Simulation summary

According to DFT-r2SCAN, CdPbTlY (Pmmm, orthorhombic) has a total spin moment per formula unit of 0.00 μB.
At the DFT-r2SCAN level, melilite-type Ba<sub>2</sub>Ge<sub>2</sub>O<sub>7</sub>Zn shows a total spin moment per formula unit of 0.00 μB.
At the r²SCAN+SOC level, μ-Co<sub>7</sub>Nb<sub>6</sub> (remark: other calculations of this phase find no net moment) shows a total spin moment per formula unit of 10.27 μB.
According to DFT-PBEsol, C15 ZrFe2 (Fd-3m) has a total spin moment per formula unit of 2.94 μB.
According to r²SCAN+D4, SCl3 (P-1) has a total spin moment per formula unit of 0.00 μB.
According to DFT-r2SCAN, rubidium peroxide (Rb<sub>2</sub>O<sub>2</sub>) (P-62m, hexagonal) has a total spin moment per formula unit of 0.00 μB.
According to DFT-r2SCAN, Ca2LaCo4Ga2 (C2/m) has a total spin moment per formula unit of 4.78 μB.
According to DFT-r2SCAN, InSbSe (Pnma, orthorhombic) has a total spin moment per formula unit of 0.00 μB.
At the DFT-r2SCAN level, Ga<sub>4</sub>RhSi<sub>2</sub>Sr (P4/mmm, tetragonal) shows a total spin moment per formula unit of 0.00 μB.
According to r²SCAN+rVV10, Au<sub>7</sub>In<sub>3</sub>Pd<sub>8</sub> (Cmmm, orthorhombic) has a total spin moment per formula unit of 0.00 μB.
At the DFT-PBE level, Fe<sub>2</sub>LaO<sub>6</sub>Ru (R3, rhombohedral) (remark: doubtful; another spin order may be lower) shows a total spin moment per formula unit of 1.0 μB.
According to DFT-r2SCAN, BrLuO<sub>3</sub>Ti (C2/m, monoclinic) has a total spin moment per formula unit of 0.00 μB.
According to DFT-r2SCAN, Nb2Mo2Mn8InAlSn2 (P4/mmm) has a total spin moment per formula unit of 22.12 μB.
According to DFT-PBE, NaSbS2 (P21/c) has a total spin moment per formula unit of 0.00 μB.
At the DFT-r2SCAN level, Ni<sub>5</sub>Pr (P6/mmm, hexagonal) (remark: 4f moments left out) shows a total spin moment per formula unit of 1.85 μB.
According to DFT-r2SCAN, GaSb<sub>3</sub>Sc<sub>5</sub> (Pnma, orthorhombic) has a total spin moment per formula unit of 0.83 μB.
At the DFT-r2SCAN level, Mg<sub>4</sub>O<sub>11</sub>Zn<sub>7</sub> (R-3m, rhombohedral) shows a total spin moment per formula unit of 0.00 μB.
At the r²SCAN+rVV10 level, Be<sub>2</sub>F<sub>6</sub>KLi (I4<sub>1</sub>/a, tetragonal) shows a total spin moment per formula unit of 0.00 μB.
At the DFT-r2SCAN level, MoReO6 (P4/mmm) shows a total spin moment per formula unit of 0.00 μB.
At the SCAN level, CuNi (R-3m, rhombohedral) (remark: other calculations of this phase find no net moment) shows a total spin moment per formula unit of 0.66 μB.
At the r²SCAN+U level, Ni2MnTeO6 (R3) shows a total spin moment per formula unit of 5.0 μB.
According to DFT-r2SCAN, F<sub>2</sub>LiPd (P6<sub>3</sub>/mmc, hexagonal) (remark: the magnetic order is undecided) has a total spin moment per formula unit of 0.00 μB.
According to DFT-PBEsol, Fe2CoNi (Pmm2) (remark: another spin order may be lower) has a total spin moment per formula unit of 7.62 μB.
According to AM05, Co<sub>3</sub>FeNi<sub>3</sub>Pt (P4mm, tetragonal) (remark: another spin order may be lower) has a total spin moment per formula unit of 10.04 μB.